Computed values

r²SCAN+U+rVV10 predicts that Li2NiO3 (C2/m) has a net magnetic moment of 0.00 μB per formula unit.
r²SCAN0 predicts that tetragonal Ag2TeF6 (P42/mnm) has a net magnetic moment of 0.00 μB per formula unit.
DFT (r2SCAN) gives orthorhombic TlCuMnO2 (Pnma) a net magnetic moment of 0.01 μB per formula unit.
DFT (r2SCAN) predicts that Sc2Ni3IrSn4 (P-4m2) has a net magnetic moment of 0.57 μB per formula unit.
DFT (r2SCAN) gives orthorhombic ZrTaCo2 (Amm2) a net magnetic moment of 0.09 μB per formula unit.
DFT (r2SCAN) gives tetragonal Li2Mn2OTe2 (I4/mmm) a net magnetic moment of 0.00 μB per formula unit.
r²SCAN+U predicts that monoclinic LiCaCoF6 (C2/c) (remark: the magnetic order is undecided) has a net magnetic moment of 0.00 μB per formula unit.
DFT (r2SCAN) gives trigonal Ca3HgBi2 (P-3m1) a net magnetic moment of 0.00 μB per formula unit.
DFT (r2SCAN) gives orthorhombic AgCuSnSe4 (Imma) a net magnetic moment of 0.00 μB per formula unit.
DFT (r2SCAN) predicts that tetragonal BiU2N2 (I4/mmm) has a net magnetic moment of 3.07 μB per formula unit.
optB86b-vdW predicts that rhombohedral (NH4)3PbBiGe2Te4F4 (R3m) has a net magnetic moment of 0.00 μB per formula unit.
DFT (r2SCAN) predicts that rhombohedral Cd4Bi5 (R-3m) has a net magnetic moment of 0.00 μB per formula unit.
DFT-PBEsol gives orthorhombic Fr2ZrO3 (Cmce) a net magnetic moment of 0.00 μB per formula unit.
r²SCAN+rVV10 gives KMn4AsSe3 (I4mm) a net magnetic moment of 0.00 μB per formula unit.
r²SCAN+rVV10 gives orthorhombic Ca4N2S (Pnma) a net magnetic moment of 0.00 μB per formula unit.
r²SCAN+U gives V7O8 (P-1) a net magnetic moment of 0.00 μB per formula unit.
r²SCANh gives triclinic Mg7CdGe8As12P4 (P1) a net magnetic moment of 0.00 μB per formula unit.
DFT (r2SCAN) predicts that hexagonal barium metasilicate (P63/mmc) has a net magnetic moment of 0.00 μB per formula unit.
DFT (r2SCAN) gives Mn5CoGe2 (Amm2) a net magnetic moment of 12.28 μB per formula unit.
DFT (r2SCAN) gives tetragonal TiFeNi6 (P4/mmm) a net magnetic moment of 5.3 μB per formula unit.
r²SCAN+SOC predicts that monoclinic Ca2RuIrO6 (C2/m) (remark: other calculations of this phase find no net moment) has a net magnetic moment of 2.19 μB per formula unit.
revPBE+D3 predicts that CeRhIn5 (P4/mmm) has a net magnetic moment of 0.86 μB per formula unit.
HSEsol gives LiCuZnTe2 (P-4m2) a net magnetic moment of 0.00 μB per formula unit.
r²SCAN+rVV10 gives CaYBiSe4 (P2/m) a net magnetic moment of 0.00 μB per formula unit.